When substitutional Nb on the Hf site paired with N in an interstitial position in monoclinic HfO2 is calculated with PBE0 (remark: Nb_Hf–N_i(-2) can rearrange into a lower defect; Nb_Hf–N_i can rearrange into a lower defect; N_i(-3) can rearrange into a lower defect; the host may rearrange around N_i(-3); N_i can rearrange into a lower defect), the pairing energy for Nb_Hf• + N_i′′′ -> (Nb_Hf–N_i)′′ (positive = bound) is 1.39 eV.